Calculated properties

| Compound | Space group | Case | Theory | Remark | Density of states within about 0.4 eV of the Fermi energy [states/eV per atom] |
|---|---|---|---|---|---|
| SnGa2Ti5 | Fmmm | neutral tin vacancy defect, 32-atom supercell | PBEsol | - | 1.113 |
| Ti3Sc5N8 | R-3m | neutral nitrogen vacancy defect (next to 3 Sc and 3 Ti), 32-atom supercell | r2SCAN+D3(BJ) | - | 0.273 |
| Pt4Zr3Si4 | C2/m | bismuth substitutional on silicon (next to 6 Pt and 3 Zr), 1 in every 12 substituted | PBEsol | doubtful: it relaxed to a cell whose proportions differ from the given one's by over 8% | 0.390 |
| CuPdTi4 | Cmmm | - | MS-PBEl | - | 0.693 |